C<sub>2</sub>NbV [Pmm2, No. 25] was studied in r2SCAN+rVV10, where its mean density of states in a window of roughly ±0.2 eV centred on E<sub>F</sub> equals 0.895 states/eV per atom and its average Fermi velocity equals 2.681 10⁵ m/s.
HfZr2S6 [P-31m] was studied in rVV10, where its lowest optical phonon frequency at Γ (imaginary shown as negative) equals 55.97 1/cm.